Calculations on rhombohedral potassium niobium sulfide (KNbS<sub>3</sub>) [R3m] with MS2 yield a unit cell volume (hexagonal axes, 15 atoms) of 357.9 Å³.
Calculations on Sr4BeSb2Te2 [P42/mmc] with r2SCAN+rVV10 yield a unit cell volume (Z = 2) of 596.0 Å³.
With PBE0, we obtain for β-Na<sub>2</sub>S<sub>2</sub> [P6<sub>3</sub>/mmc] a unit cell volume (Z = 2) of 178.3 Å³.
With r²SCAN, we obtain for trigonal zirconium oxide (Zr<sub>3</sub>O) [P-31m] a unit cell volume (8 atoms) of 144.6 Å³.